Simulation summary

When a (100) slab of Ca3In2P4 (calcium indium phosphide) in Pnnm, orthorhombic (top layer half a plane of Ca, then In, from the bulk band edges) is calculated with hybrid DFT (HSE06), the surface electron affinity is 2.3 eV.
We ran r2SCAN+rVV10 on Tl3Pu2ZrTe6 in C2/m and found that its net moment is 0.9 μB per atom.